[rVV10] Mg2Al2Se3Te2 in P-3m1: conventional cell volume = 241.7 Å³, number of atoms in the cell = 9
[DFT (r2SCAN)] Ba₂ThO₄ (barium thorium oxide) in #61: conventional cell volume (28 atoms) = 560.0 Å³
[hybrid DFT (HSE06)] KBaSrYTi4O12 in Amm2: conventional cell volume = 511.2 Å³, number of formula units Z = 2
[DFT (r2SCAN)] monoclinic cesium hydrogen sulfate: conventional cell volume (28 atoms) = 459.8 Å³